DFT results

Task: estimate the r2SCAN result for orthorhombic Pd3Zn4 in Immm.
Answer: product of λ and the phonons' mean square energy 56.1 meV² and logarithmic mean energy of the phonons that couple in r2SCAN, with any correction for spin-orbit coupling 11.9 meV